Computed values

With r²SCAN, we obtain for orthorhombic intermetallic MnIr6Ga5 (Cmmm) a sizes of spin moments (with spin-orbit coupling, Mn) of 3.92 μB, a sizes of spin moments (with spin-orbit coupling, Ir) of 0.13 μB and a net spin moment (with spin-orbit coupling) of 4.72 μB per formula unit.
With r²SCAN, we obtain for orthorhombic intermetallic Sc3Cu (Immm) a field gradient Vzz (Cu) of -2.59 ×10²¹ V/m², a field gradient's asymmetry (Cu) of 0.67, a quadrupole coupling size (Cu) of 13.8 MHz and a highest NQR line (Cu) of 7.39 MHz.
With r²SCAN, we obtain for Ta2NbO6 (P42/mnm) a net moment of 0.00 μB per atom.
Calculations on the Al(111)/ZnGeO3(0001) interface, fit 2 with r2SCAN+rVV10 with HSE06 band edges (remark: this method failed a lab check: a barrier's change between two metals on one substrate) yield an electron barrier of 0.712 eV and a hole barrier of 3.75 eV.
Calculations on Tl2PbMo2O8 (R-3m) with r²SCAN yield a nearest neighbours (Mo–O) of 1.74 Å, a nearest neighbours (Pb–O) of 2.61 Å and a nearest neighbours (Tl–O) of 2.63 Å.
Calculations on monoclinic magnesium tetraphosphide (P21/c) with r²SCAN yield a theoretical smallest direct gap of 0.917 eV.
Calculations on monoclinic Li2PdO3 (lithium palladium oxide) (C2/m) with r2SCAN shifted to the HSE06 gap yield an onset of direct absorption at 1 per μm of 3.53 eV, a theoretical onset above band gap of 0.33 eV, an onset of direct absorption at 10 per μm of 3.71 eV, a direct absorption at 589 nm of 0.00 per μm and an efficiency of an ideal solar cell 0.5 μm thick by direct absorption of 1.1 %.
Calculations on cubic intermetallic MgPt2 (Fd-3m) with HSE12s yield a density of states within about 0.2 eV of the Fermi level of 0.408 states/eV per atom.
With GGA-PBEsol, we obtain for rhombohedral barium metatitanate (R3m) (remark: doubtful: two programs disagree under PBEsol) a static permittivity of 55.1. Experimentally, it has a static permittivity of 500 (trigonal, 173 to 203 K, approximate, below 1e8 Hz).
With r²SCAN, we obtain for orthorhombic intermetallic Li2InSn (Pmmn) an absorption of a small sphere in water (400 to 700 nm) of 13 μm²/μm³ and an absorption of a small sphere in water (700 to 1350 nm) of 3.6 μm²/μm³.
Calculations on orthorhombic intermetallic Ti3Pd5 (Cmmm) with r²SCAN yield a nearest neighbours (Ti–Pd) of 2.68 Å.
Calculations on rhombohedral hafnium(IV) sulfide (R-3m) (external pressure of 1.5 GPa) with HSE06+D3 yield a volume of 21.9 Å³ per atom.